Within r2SCAN, CuLaSi2 (Cmcm, orthorhombic) is found to have a La 5d PDOS at EF (states/eV/La atom) of 0.28, a La 4f PDOS at EF (states/eV/La atom) of 0.11, a Cu 3d PDOS at EF (states/eV/Cu atom) of 0.065 and a Si 3p PDOS at EF (states/eV/Si atom) of 0.20. Y3Ni2Ge2 (Immm) was studied in r2SCAN, where its Y 4d PDOS at EF (states/eV/Y atom) equals 0.59, its Ni 3d PDOS at EF (states/eV/Ni atom) equals 0.66, its Ge 4s PDOS at EF (states/eV/Ge atom) equals 0.020 and its Ge 4p PDOS at EF (states/eV/Ge atom) equals 0.49. Within r2SCAN, ordered ScSe0.8S0.2 (Immm, orthorhombic) is found to have a Sc 3d PDOS at EF (states/eV/Sc atom) of 1.05, a Se 4p PDOS at EF (states/eV/Se atom) of 0.072 and a S 3p PDOS at EF (states/eV/S atom) of 0.055. Ag5Al2 (C2/c, monoclinic) was studied in r2SCAN, where its Ag 4d PDOS at EF (states/eV/Ag atom) equals 0.052 and its Al 3p PDOS at EF (states/eV/Al atom) equals 0.41. FeIr3Ni2 (C2/m, monoclinic) was studied in r2SCAN, where its Fe 3d PDOS at EF (states/eV/Fe atom) equals 0.59, its Ni 3d PDOS at EF (states/eV/Ni atom) equals 0.98 and its Ir 5d PDOS at EF (states/eV/Ir atom) equals 0.85. Al10Mn2U (Cmcm, orthorhombic) was studied in r2SCAN, where its U 6d PDOS at EF (states/eV/U atom) equals 0.50, its U 5f PDOS at EF (states/eV/U atom) equals 1.35, its Mn 3d PDOS at EF (states/eV/Mn atom) equals 0.89 and its Al 3p PDOS at EF (states/eV/Al atom) equals 0.18. Ag3Cr2Se6Ti (C2/m, monoclinic) was studied in r2SCAN, where its Ag 4d PDOS at EF (states/eV/Ag atom) equals 0.001, its Cr 3d PDOS at EF (states/eV/Cr atom) equals 0.012, its Ti 3d PDOS at EF (states/eV/Ti atom) equals 0.42 and its Se 4p PDOS at EF (states/eV/Se atom) equals 0.009. Al4Au2Ca3 (C2/m, monoclinic) was studied in r2SCAN, where its Ca 3d PDOS at EF (states/eV/Ca atom) equals 0.43, its Au 5d PDOS at EF (states/eV/Au atom) equals 0.086 and its Al 3p PDOS at EF (states/eV/Al atom) equals 0.58. Within r2SCAN, Bi2Si2Ti5 (Cmce, orthorhombic) is found to have a Ti 3d PDOS at EF (states/eV/Ti atom) of 1.16, a Si 3p PDOS at EF (states/eV/Si atom) of 0.092, a Bi 6s PDOS at EF (states/eV/Bi atom) of 0.017 and a Bi 6p PDOS at EF (states/eV/Bi atom) of 0.15. Within r2SCAN, LaPd12Y3 (P4/mmm, tetragonal) is found to have a La 5d PDOS at EF (states/eV/La atom) of 0.38, a La 4f PDOS at EF (states/eV/La atom) of 0.027, an Y 4d PDOS at EF (states/eV/Y atom) of 0.32 and a Pd 4d PDOS at EF (states/eV/Pd atom) of 0.088. InLa4Zn3 (R-3m, rhombohedral) was studied in r2SCAN, where its La 5d PDOS at EF (states/eV/La atom) equals 1.68, its La 4f PDOS at EF (states/eV/La atom) equals 0.16, its Zn 3d PDOS at EF (states/eV/Zn atom) equals 0.020, its In 5s PDOS at EF (states/eV/In atom) equals 0.043 and its In 5p PDOS at EF (states/eV/In atom) equals 0.66. Cu2NiY (R3m, rhombohedral) was studied in r2SCAN, where its Y 4d PDOS at EF (states/eV/Y atom) equals 0.67, its Ni 3d PDOS at EF (states/eV/Ni atom) equals 0.51 and its Cu 3d PDOS at EF (states/eV/Cu atom) equals 0.12. Within r2SCAN, Ge2SiSr2Zn (P6_3/mmc, hexagonal) is found to have a Sr 4d PDOS at EF (states/eV/Sr atom) of 0.077, a Zn 3d PDOS at EF (states/eV/Zn atom) of 0.004, a Ge 4s PDOS at EF (states/eV/Ge atom) of 0.025, a Ge 4p PDOS at EF (states/eV/Ge atom) of 0.070 and a Si 3p PDOS at EF (states/eV/Si atom) of 0.093. Y2Ni2B2CN (P4mm) was studied in r2SCAN, where its Y 4d PDOS at EF (states/eV/Y atom) equals 0.41, its Ni 3d PDOS at EF (states/eV/Ni atom) equals 0.58, its B 2p PDOS at EF (states/eV/B atom) equals 0.22, its C 2p PDOS at EF (states/eV/C atom) equals 0.17 and its N 2p PDOS at EF (states/eV/N atom) equals 0.10. AuCu4Pt (Immm, orthorhombic) was studied in r2SCAN, where its Pt 5d PDOS at EF (states/eV/Pt atom) equals 0.28, its Cu 3d PDOS at EF (states/eV/Cu atom) equals 0.14 and its Au 5d PDOS at EF (states/eV/Au atom) equals 0.073. AgCa2Cu2Pd5 (P4/mbm, tetragonal) was studied in r2SCAN, where its Ca 3d PDOS at EF (states/eV/Ca atom) equals 0.12, its Pd 4d PDOS at EF (states/eV/Pd atom) equals 0.16, its Cu 3d PDOS at EF (states/eV/Cu atom) equals 0.067 and its Ag 4d PDOS at EF (states/eV/Ag atom) equals 0.031. Ag3Ga2Zn2 (C2/m, monoclinic) was studied in r2SCAN, where its Ag 4d PDOS at EF (states/eV/Ag atom) equals 0.049, its Zn 3d PDOS at EF (states/eV/Zn atom) equals 0.009, its Ga 4s PDOS at EF (states/eV/Ga atom) equals 0.092 and its Ga 4p PDOS at EF (states/eV/Ga atom) equals 0.41. AlPd2Zr3 (P4/mmm, tetragonal) was studied in r2SCAN, where its Zr 4d PDOS at EF (states/eV/Zr atom) equals 1.27, its Pd 4d PDOS at EF (states/eV/Pd atom) equals 0.37 and its Al 3p PDOS at EF (states/eV/Al atom) equals 0.23. Al9Cu11 (P2/m, monoclinic) was studied in r2SCAN, where its Cu 3d PDOS at EF (states/eV/Cu atom) equals 0.068 and its Al 3p PDOS at EF (states/eV/Al atom) equals 0.26. Ag5Zn4 (I4/mmm, tetragonal) was studied in r2SCAN, where its Ag 4d PDOS at EF (states/eV/Ag atom) equals 0.035 and its Zn 3d PDOS at EF (states/eV/Zn atom) equals 0.004. Ag3Al4AuLa2 (P-4m2, tetragonal) was studied in r2SCAN, where its La 5d PDOS at EF (states/eV/La atom) equals 1.25, its La 4f PDOS at EF (states/eV/La atom) equals 0.088, its Ag 4d PDOS at EF (states/eV/Ag atom) equals 0.085, its Au 5d PDOS at EF (states/eV/Au atom) equals 0.13 and its Al 3p PDOS at EF (states/eV/Al atom) equals 0.57. Within r2SCAN, In2LaMg (P4/mmm, tetragonal) is found to have a La 5d PDOS at EF (states/eV/La atom) of 0.63, a La 4f PDOS at EF (states/eV/La atom) of 0.058, an In 5s PDOS at EF (states/eV/In atom) of 0.028 and an In 5p PDOS at EF (states/eV/In atom) of 0.28. Within r2SCAN, K2Al(IO3)6 (R-3) is found to have an Al 3p PDOS at EF (states/eV/Al atom) of 0.009, an I 5p PDOS at EF (states/eV/I atom) of 0.083 and an O 2p PDOS at EF (states/eV/O atom) of 0.34. GaIn2Y8 (C2/m, monoclinic) was studied in r2SCAN, where its Y 4d PDOS at EF (states/eV/Y atom) equals 1.00, its In 5s PDOS at EF (states/eV/In atom) equals 0.015, its In 5p PDOS at EF (states/eV/In atom) equals 0.25, its Ga 4s PDOS at EF (states/eV/Ga atom) equals 0.016 and its Ga 4p PDOS at EF (states/eV/Ga atom) equals 0.37. Ca2Ag3F8 (C2/m) was studied in r2SCAN, where its Ag 4d PDOS at EF (states/eV/Ag atom) equals 1.46, its Ca 3d PDOS at EF (states/eV/Ca atom) equals 0.020 and its F 2p PDOS at EF (states/eV/F atom) equals 0.28. Within r2SCAN, AlB10Ta4 (P6/mmm, hexagonal) is found to have a Ta 5d PDOS at EF (states/eV/Ta atom) of 0.56, an Al 3p PDOS at EF (states/eV/Al atom) of 0.031 and a B 2p PDOS at EF (states/eV/B atom) of 0.089. Hf3Ir2Rh (P4/mmm, tetragonal) was studied in r2SCAN, where its Hf 5d PDOS at EF (states/eV/Hf atom) equals 0.61, its Rh 4d PDOS at EF (states/eV/Rh atom) equals 0.52 and its Ir 5d PDOS at EF (states/eV/Ir atom) equals 0.46. Within r²SCAN+rVV10, FeNbTe4 (Pmn2_1, orthorhombic) is found to have a Fe 3d PDOS at EF (states/eV/Fe atom) of 0.38, a Nb 4d PDOS at EF (states/eV/Nb atom) of 0.41, a Te 5s PDOS at EF (states/eV/Te atom) of 0.009 and a Te 5p PDOS at EF (states/eV/Te atom) of 0.24. C15 W2Zr was studied in r2SCAN, where its Zr 4d PDOS at EF (states/eV/Zr atom) equals 0.32 and its W 5d PDOS at EF (states/eV/W atom) equals 0.34. Within r2SCAN, InNbTa2 (P4/mmm, tetragonal) is found to have a Ta 5d PDOS at EF (states/eV/Ta atom) of 0.59, a Nb 4d PDOS at EF (states/eV/Nb atom) of 0.38, an In 5s PDOS at EF (states/eV/In atom) of 0.013 and an In 5p PDOS at EF (states/eV/In atom) of 0.16. Pt7SnSb2 (I4/mmm) was studied in r2SCAN, where its Pt 5d PDOS at EF (states/eV/Pt atom) equals 0.16, its Sn 5s PDOS at EF (states/eV/Sn atom) equals 0.040, its Sn 5p PDOS at EF (states/eV/Sn atom) equals 0.19, its Sb 5s PDOS at EF (states/eV/Sb atom) equals 0.028 and its Sb 5p PDOS at EF (states/eV/Sb atom) equals 0.19. Within r2SCAN, Mn4SnTi (F-43m, cubic) is found to have a Ti 3d PDOS at EF (states/eV/Ti atom) of 1.13, a Mn 3d PDOS at EF (states/eV/Mn atom) of 0.73, a Sn 5s PDOS at EF (states/eV/Sn atom) of 0.041 and a Sn 5p PDOS at EF (states/eV/Sn atom) of 0.27.